Computed values

formula; symmetry; functional; εs
PrCsS₂; P6₃/mmc; r2SCAN and r2SCAN+rVV10; 12
BaMnP2O7; P-1; r2SCAN+U and HSE06; 9
Cu2MgSnS4; I-42m; DFT-r2SCAN; 10
In₂Li₂S₃Se; C2; DFT-PBEsol; 8